DFT results

GeMg2SiSr2 [P21/m, monoclinic] | DFT-r2SCAN | unit cell volume: 311.9 Å³ | number of formula units Z: 2
antifluorite lithium oxide | rigid-ion Morse (force field) | volume of the unit cell (12 atoms): 98.82 Å³
MoO4Pd [C2/c, monoclinic] | DFT-r2SCAN | cell volume V (24 atoms): 318.2 Å³
CoGaGe [P4/nmm, tetragonal] | DFT-PBEsol | volume of the unit cell: 83.79 Å³ | number of atoms in the cell: 6
Rb3KCdCl6 [R-3c] | r²SCAN+rVV10 | cell volume V (hexagonal axes): 1987 Å³ | number of formula units Z: 6 | volume per atom: 30.11 Å³
Al5BiN2P2 [I-4m2, tetragonal] | DFT-r2SCAN | volume of the conventional unit cell: 347.1 Å³ | number of formula units Z: 2
Rb2AgRhI6 [P-3m1] | DFT-PBEsol | unit cell volume (Z = 1): 380.1 Å³ | volume per atom: 38.01 Å³
BeP2Si [C222, orthorhombic] | DFT-r2SCAN | cell volume V (24 atoms): 400.3 Å³